- CdMnTe2 (space group I-42d): DFT-PBEsol (remark: not the ground state) cell volume V 514.5 Å³, number of formula units Z 4, volume per atom 32.16 Å³
- monoclinic ZnN2 (space group C2/m): DFT-PBEsol unit-cell volume 77.94 Å³, number of atoms in the cell 6, volume per atom 12.99 Å³
- tetragonal SrCaMnTiO6 (space group P4mm): r²SCAN+U unit cell volume 112.1 Å³, number of formula units Z 1
- CsRbHfO3 (space group C2/c): DFT (r2SCAN) unit cell volume 509.8 Å³, number of formula units Z 4